Simulation summary

| Compound | Symmetry | System | Functional | Binding energy (BE) of one additional O atom [eV] | Change in cell volume induced by one extra oxygen atom [Å^3] | O-induced change in net cell magnetic moment (one atom added) [μB] |
|---|---|---|---|---|---|---|
| K4P2O7 | C2/c | interstitial O | r²SCAN | -0.89 | 15.4 | 0.00 |